First-principles data

Q: What does r²SCAN+rVV10 give for F-43m GaN(110) on P4mm BaTiO3(110)?
A: The work of separation is 1.31 J/m², the shortest distance across is 1.91 Å and the interface dipole is 1.42 eV.

Task: estimate the r²SCAN+rVV10 result for PtSi(100) [Pnma] on CoSi(111) [P213].
Answer: work of separation 3.90 J/m², shortest distance across 2.24 Å and contact potential 0.01 eV